Calculated properties

compound & space group & case & measured & method & remark & result \\
\hline
Cs$_{4}$Na$_{2}$AsP & P$\bar{6}$m2 & - & - & r²SCAN & - & conduction-band effective mass 0.19 mₑ \\
Fm-3m SrO(100) on Fm-3m CaO(100), fit 2 & - & - & - & r²SCAN+rVV10 & - & work of interfacial separation 0.377 J m-2; closest atomic contact across the interface 2.73 Å; interfacial dipole shift -0.193 eV \\
Hf$_{3}$Zr$_{3}$AlSb$_{2}$ & P$\bar{6}$2m & - & - & r²SCAN & - & bare conduction-electron plasma energy E$_{p}$ 2.13 eV; lowest principal unscreened plasma frequency 1.48 eV; lowest plasmon energy ħω_pl 17.23 eV; plasmonic figure of merit −ε′/ε″ at 633 nm 0.15; total solar absorptance of an opaque surface 46 %; T$_{lum}$ (film thickness 10 nm) 28 % \\
CsCl-type GdAl & - & - & - & r²SCAN & - & Re(ε) at 633 nm 2.0; ε″(633 nm) 30 \\
BaCdF$_{4}$ & Cmcm & in the unit cell of BaMgF$_{4}$ & - & GGA-PBEsol & without LO-TO splitting & highest Γ-point phonon frequency 521 cm-1 \\
Ti$_{10}$GaSb$_{5}$ & I422 & - & - & r²SCAN & - & per-atom electron population of the occupied Ti(3d) states 3.0; centroid of the occupied Ti 3d PDOS (E$_{F}$ = 0) -1.50 eV; per-atom electron population of the occupied Ga(4s) states 1.2; centroid of the occupied Ga 4s PDOS (E$_{F}$ = 0) -6.99 eV; per-atom electron population of the occupied Ga(4p) states 2.7; centroid of the occupied Ga 4p PDOS (E$_{F}$ = 0) -3.19 eV \\
Cs$_{3}$K$_{2}$NpO$_{6}$ & C2/m & - & - & r²SCAN & - & per-atom electron population of the occupied Cs(5p) states 5.9; VBM-referenced center of mass of the occupied Cs 5p partial DOS -7.82 eV; per-atom electron population of the occupied K(3p) states 6.0; VBM-referenced center of mass of the occupied K 3p partial DOS -12.23 eV; per-atom electron population of the occupied Np(6d) states 1.8; VBM-referenced center of mass of the occupied Np 6d partial DOS -2.51 eV \\
NbPd5Al & P4/mmm & - & - & r²SCAN & - & wavelength of the reflectance dip 460 nm; reflectivity at the dip wavelength 61 % \\
Cu2HgTiSe2Te2 & C2 & - & - & HSE & doubtful: it includes the strain energy of another functional's geometry & E$_{form}$ -0.49 eV per atom \\
monoclinic Gd$_{2}$MoO$_{6}$ & - & - & - & PBEsol+U & - & largest ω$_{LO}$ among the polar modes 857 cm-1 \\
K$_{6}$HgSe$_{4}$ & P6$_{3}$mc & - & - & r²SCAN+rVV10 & - & bulk modulus K 21 GPa \\
Ir$_{2}$Ta$_{9}$S$_{6}$ & P$\bar{6}$2m & - & - & r²SCAN & - & mean imaginary part of the interband dielectric function from 800 to 2500 nm 29 \\
BiInK2I4Br2 & #1 & - & - & HSE & - & mean interatomic distance between iodine and its 4 nearest neighbouring atoms 3.432 Å \\
K$_{6}$InTe$_{4}$Cl & P6$_{3}$mc & - & - & HSE & - & computed E$_{gap}$ 2.90 eV \\
FePS & P21/c & As on S's site & - & r²SCAN with HSE06 band edges & further charges may be stable & transition level ε(+1/−1) measured from the VBM 0.63 eV; transition level ε(+1/−1) measured down from the CBM 0.56 eV \\
(BF$_{3}$)(PF$_{3}$) & P1 & - & - & r²SCAN+rVV10 & - & bulk modulus K 9 GPa \\
Sb$_{2}$AsS$_{2}$ & C2/m & lead on the arsenic site, 1 of 6 replaced & - & r²SCAN+rVV10 & - & computed maximum bandgap in the neighbourhood of the Fermi energy 0.221 eV; computed E$_{gap}$ (HOMO-LUMO) 0.000 eV \\
YNiB2 & Amm2 & - & - & OFR2 & - & computed E$_{gap}$ 0.00 eV \\
PuBr3-type NdBr$_{3}$ & - & T = 300 K & - & r²SCAN+rVV10 & - & median MFP of heat-carrying phonons 12 nm; v$_{median}$ of heat-carrying phonons 1.6 km/s; median heat-carrier lifetime 7.8 ps \\
TaMoB$_{4}$ & Immm & - & - & r²SCAN & - & shear modulus of elasticity 184 GPa; Young's modulus 463 GPa; Poisson ratio (ν) 0.26; ρ$_{calc}$ 9.93 g/cm³; modulus of hydrostatic compression 314 GPa; elastic anisotropy index Aᵁ 0.57 \\
Cu$_{3}$Zn$_{4}$Al & C2/m & - & - & r²SCAN & - & EFG V$_{zz}$ (Al) 0.32 ×10²¹ V/m²; electric field gradient asymmetry η at the aluminum nucleus 0.21; Al quadrupolar coupling constant C$_{Q}$ (absolute value) 1.15 MHz; maximum aluminum nuclear quadrupole resonance (NQR) frequency 0.341 MHz \\
ZnC$_{4}$N$_{2}$S$_{4}$O$_{8}$F$_{12}$ & P2$_{1}$/c & - & - & r²SCAN+rVV10 & - & C11 34.2 GPa; C12 9.0 GPa; C13 4.9 GPa; C22 39.8 GPa; C23 4.8 GPa; C33 31.8 GPa \\
Pd$_{5}$SiP & P4/mmm & - & - & PET-OMat-S (machine-learned potential) & - & lowest zone-center optical phonon frequency (negative if imaginary) 75.16 cm-1 \\
Co$_{3}$PtN & P6$_{3}$/mmc & - & - & r²SCAN & - & computed E$_{gap}$ 0.00 eV \\
La3InTe2 & Immm & - & - & r²SCAN+rVV10 & - & reflectance (λ = 450 nm) 22 %; reflectance (λ = 550 nm) 35 %; reflectance (λ = 633 nm) 39 %; reflectance (λ = 650 nm) 40 % \\
SrSnO3 & Cmcm & interstitial Sn, in the growth that favours it most & - & r²SCAN with HSE06 band edges & further charges may be stable & formation energy with the Fermi level at midgap 3.92 eV \\
MnFe$_{2}$SnC & C2/m & - & - & r²SCAN & - & first-neighbor distance r(Fe–C) 1.98 Å; first-neighbor distance r(Mn–C) 2.02 Å; first-neighbor distance r(Fe–Sn) 2.77 Å \\
a-Hf$_{26.6}$Zr$_{6.6}$Al$_{3.9}$Si$_{2}$O$_{30.5}$N$_{30.5}$ & - & - & - & r²SCAN+rVV10 & a learned potential made the glass & c$_{v}$ (harmonic, 100 K) 0.119 J/(g K); c$_{v}$ (harmonic, 150 K) 0.176 J/(g K); c$_{v}$ (harmonic, 200 K) 0.223 J/(g K); c$_{v}$ (harmonic, 250 K) 0.259 J/(g K); c$_{v}$ (harmonic, 300 K) 0.286 J/(g K); c$_{v}$ (harmonic, 400 K) 0.321 J/(g K) \\
Sn4S7Te & R3m & - & - & r²SCAN & - & lowest zone-center optical phonon frequency (negative if imaginary) 58.29 cm-1 \\
hexagonal GaS & - & - & Debye temperature 215 K (hexagonal) & BEEF-vdW & - & longitudinal sound speed c$_{l}$ 3.59 km/s; transverse sound speed c$_{T}$ 2.02 km/s; Θ$_{D}$ 188 K \\
RbBiNiCl$_{6}$ & P312 & - & - & r²SCAN+U+rVV10 & - & volume 30.4 Å³ per atom \\
RaHI & P4/nmm & - & - & r²SCAN+rVV10 & - & first-neighbor distance r(Ra–H) 2.80 Å; first-neighbor distance r(H–I) 3.61 Å \\